Calculated properties

We ran DFT (r2SCAN) on TaSi5CGe5 [P3m1, #156] and found that its volume of the unit cell (Z = 1) is 238.2 Å³.

We ran AM05 on lithium zinc orthophosphate [I-4, #82] and found that its cell volume V (Z = 2) is 168.3 Å³.

When the Y-Ag-Ga-Al compound YAgGa2Al [F222, #22] is calculated with hybrid DFT (HSE06), the unit cell volume is 382.6 Å³ and the number of atoms in the cell is 20.

When La4PdO7 [C2/m] is calculated with DFT (PBEsol), the unit-cell volume (24 atoms) is 362.5 Å³ and the volume per atom is 15.11 Å³.

When Tl2Sb2O(PO4)2 [C2/c, #15] is calculated with DFT (r2SCAN), the unit cell volume is 1121 Å³ and the number of atoms in the cell is 60.

We ran DFT (r2SCAN) on barium copper tungsten oxide (Ba2CuWO6) [I4/mmm, #139] and found that its unit-cell volume (Z = 2) is 269.8 Å³ and its volume per atom is 13.49 Å³.

When scandium aluminum nitride (ScAlN2) [P4/mmm, #123] is calculated with DFT (PBE), the cell volume V is 40.73 Å³, the number of atoms in the cell is 4 and the volume per atom is 10.18 Å³.

When Zr4P3Te2 [R-3m, #166] is calculated with DFT (PBEsol), the unit cell volume (hexagonal axes) is 579.4 Å³, the number of formula units Z is 3 and the volume per atom is 21.46 Å³.

When MgCdO2 [P4/mmm] is calculated with DFT (PBEsol), the cell volume V is 46.07 Å³ and the number of atoms in the cell is 4.

When hcp elemental cadmium is calculated with DFT (PBEsol), the volume of the conventional unit cell is 42.18 Å³ and the number of atoms in the cell is 2.

We ran DFT (r2SCAN) on K2Ga2As2O7 [P-3m1, #164] and found that its cell volume V is 224.4 Å³ and its number of formula units Z is 1.

We ran DFT (r2SCAN) on CsSrLaWO6 [F-43m] and found that its cell volume V is 643.6 Å³, its number of atoms in the cell is 40 and its volume per atom is 16.09 Å³.

We ran r2SCAN+rVV10 on C10H18CoN2O8 [P21/c, #14] and found that its unit cell volume (Z = 2) is 700.4 Å³.

We ran DFT (r2SCAN) on TaTi3Ru4Ni4Pt4 [Immm, #71] and found that its volume of the conventional unit cell (Z = 2) is 437.2 Å³.

We ran r2SCAN+U on rubidium silver plutonium chloride (RbAgPuCl5) [C2/c, #15] and found that its unit cell volume (Z = 4) is 1054 Å³.

We ran DFT (r2SCAN) on gadolinium copper oxide (GdCuO2) [P63/mmc, #194] and found that its unit cell volume is 128.0 Å³ and its number of atoms in the cell is 8.